First-principles data

Ba2LaRuO6 (barium lanthanum ruthenium oxide) (R-3) by DFT (r2SCAN) → Curie–Weiss temperature -183 K
Mn6O7F5 (P1) by r2SCAN+U → Curie–Weiss temperature 25 K